DFT results

compound	symmetry	method	result
Cu₂P	#225	r2SCAN+D3(BJ)	unit cell volume 158.0 Å³; number of atoms in the cell 12; volume per atom 13.17 Å³
WTi₃	#63	r2SCAN+rVV10	unit cell volume 262.1 Å³; number of formula units Z 4
Th₃YSi₈	#115	PBEsol	unit cell volume (12 atoms) 235.9 Å³; volume per atom 19.66 Å³
sodium metaborate (NaBO₂)	#205	PBE	unit cell volume 218.7 Å³; number of atoms in the cell 16
FeSi-type chromium monogermanide	-	MACE-MPA-0 (machine-learned potential)	unit cell volume (Z = 4) 110.1 Å³; volume per atom 13.76 Å³
MoW₂S₄Se₂	#187	HSE06+D3(BJ)	unit cell volume 161.7 Å³; number of atoms in the cell 9
LaNi₂O₅N	#2	r2SCAN+U	unit cell volume 224.6 Å³; number of formula units Z 2; volume per atom 12.48 Å³
Al₄VHgSe₈	#216	PET-OMat-S (machine-learned potential)	unit cell volume 1287 Å³; number of atoms in the cell 56
orthorhombic diarsenic pentoxide	-	r2SCAN	unit cell volume (Z = 4) 342.7 Å³
AlBeB	#216	vdW-DF2	unit cell volume (Z = 4) 123.4 Å³
Nb₃Ta₂C₅	#166	PBEsol	unit cell volume (hexagonal axes) 329.7 Å³; number of formula units Z 3
Ni₃CoB₂	#42	PET-OMat-S (machine-learned potential)	unit cell volume (24 atoms) 208.4 Å³